Computed values

Crystal & Symmetry & System & Method & Remark & Result \\
\hline
platinum palladium telluride PtPdTe$_{4}$ & P-3m1, #164 & - & rSCAN & doubtful: the average over energy may be far from the value at the Fermi level itself, and can even change the other way & DOS within ~0.2 eV of E$_{F}$ 0.430 states/eV per atom \\
RhAg intermetallic & Pm-3m, #221 & - & r2SCAN meta-GGA & - & DOS within ~0.2 eV of E$_{F}$ 0.907 states/eV per atom; Fermi velocity averaged over the Fermi surface 4.144 10⁵ m/s; spin polarization near the Fermi level -78.38 %; largest local magnetic moment (spin contribution) 1.078 Bohr magnetons \\
BaAu2Ga2 & I4/mmm & +0.75% uniaxial strain along [001] & HSE06 hybrid DFT & - & DOS within ~0.2 eV of E$_{F}$ 0.467 states/eV per atom; elastic strain energy 0.135 meV per atom; tension-positive uniaxial stress 0.267 GPa \\
Ca2Pt2Al & Immm & +1.5% uniaxial strain along [001] & r2SCAN meta-GGA & - & DOS within ~0.2 eV of E$_{F}$ 0.380 states/eV per atom; elastic strain energy 1.338 meV per atom; tension-positive uniaxial stress 1.316 GPa \\